{"compound": "Li4 S4 U1", "space_group": "C2/m", "method": "r2SCAN", "volume [Å³/atom]": 20.8}
{"compound": "Cu2 Se3 Sn1 Te1 Zn1", "space_group": "Cm", "system": "holes", "method": "r2SCAN + SOC", "remark": "The undoped crystal's own electrons and holes change the coefficient by 10 μV/K or more up to 10¹⁹ per cm³ at 300 K, up to 10²⁰ at 600 K and up to 10²⁰ at 900 K, and the second set's often at heavier doping and lower temperature too. Those values, of which some even have their sign reversed, hang on the overlap, and on giving electrons and holes the same relaxation time. r2SCAN can close a real gap. HSE06 gives these bands a gap of 0.48 eV", "maximum S²σ/τ at room temperature [×10¹⁰ W/(m K² s)]": 10, "maximum S²σ/τ at 600 K [×10¹⁰ W/(m K² s)]": 35, "maximum S²σ/τ at 900 K [×10¹⁰ W/(m K² s)]": 60}